Crystal; Symmetry; Functional; Heat capacity at constant pressure at 300 K by a learned potential [J/(mol K)]
tetragonal TbPd₂AsP; I4mm; a learned potential, quasi-harmonic to first order, at constant pressure, on a structure that the potential relaxed and DFT didn't; 122.0
cubic NbOsSb; F-43m; PET-OMAD, quasi-harmonic to first order, at constant pressure (on a structure that the potential relaxed and DFT didn't); 71.4
CuScW2O8; P-1; a learned potential, quasi-harmonic to first order, at constant pressure, on a structure that the potential relaxed and DFT didn't; 222
orthorhombic Ca₃Zn₆Ga₅; Immm; a learned potential, quasi-harmonic to first order, at constant pressure, on a structure that the potential relaxed and DFT didn't; 347
NaTmHg4Tl2; Amm2; a learned potential, quasi-harmonic to first order, at constant pressure, on a structure that the potential relaxed and DFT didn't; 210.4
hexagonal NaCa₂Al₃; P6₃/mmc; PET-OMat, quasi-harmonic to first order, at constant pressure (on a structure that the potential relaxed and DFT didn't); 147.6
orthorhombic RbCuO; Cmcm; PET-OMAD, quasi-harmonic to first order, at constant pressure (on a structure that the potential relaxed and DFT didn't); 66.6
hexagonal Zr₅Sn₄; P6₃/mcm; a learned potential, quasi-harmonic to first order, at constant pressure, on a structure that the potential relaxed and DFT didn't; 217.8
tetragonal Mg₂Ti₂NbN₅; I4₁/a; a learned potential, quasi-harmonic to first order, at constant pressure, on a structure that the potential relaxed and DFT didn't; 185
trigonal Zn₈I₂O₁₅; P-31m; a learned potential, quasi-harmonic to first order, at constant pressure, on a structure that the potential relaxed and DFT didn't; 492
tetragonal Ni₄BeB₄; P-4m2; a learned potential, quasi-harmonic to first order, at constant pressure, on a structure that the potential relaxed and DFT didn't; 170.1
Ca3Au4Zn2Ga5; Immm; a learned potential, quasi-harmonic to first order, at constant pressure, on a structure that the potential relaxed and DFT didn't; 346